compound & space group & theory & result \\
\hline
YScCu2O2Te2 & P4mm, No. 99 & hybrid DFT (HSE06) & conventional cell volume (Z = 1) 142.3 Å³ \\
HfSSe & P-3m1, No. 164 & optB88-vdW & conventional cell volume (6 atoms) 144.0 Å³ \\
KNa7Ba4Mg4(PO4)8 & P1, No. 1 & DFT (r2SCAN) & conventional cell volume 687.1 Å³; number of formula units Z 1 \\
rock-salt RbI & Fm-3m, No. 225 & DFT (PBEsol) & conventional cell volume (8 atoms) 389.0 Å³ \\
cubic double perovskite Sr2CrReO6 & - & PET-OMat-S (machine-learned potential) & conventional cell volume (40 atoms) 495.9 Å³ \\
RaSr2Ge2Si2Se & I4cm & r²SCAN+rVV10 & conventional cell volume 925.8 Å³; number of atoms in the cell 32; volume per atom 28.93 Å³ \\
Au2PbP2 & Cmcm, No. 63 & MACE-MPA-0 (machine-learned potential) & conventional cell volume 434.3 Å³; number of formula units Z 4 \\
Rb2CdF2I2 & I4/mmm, No. 139 & WC & conventional cell volume (14 atoms) 389.9 Å³ \\
perfluoropentacene (C22F14) & - & r²SCAN+rVV10 & conventional cell volume (72 atoms) 751.0 Å³ \\
GeSi3 & P2/m, No. 10 & GFN1-xTB (tight binding) & conventional cell volume 180.5 Å³; number of formula units Z 2 \\
AlAsO3 & P-31m, No. 162 & r²SCAN+rVV10 & conventional cell volume 155.0 Å³; number of atoms in the cell 10 \\
Nb2AlMo & Fm-3m, No. 225 & MS1 & conventional cell volume (Z = 4) 267.1 Å³; volume per atom 16.69 Å³ \\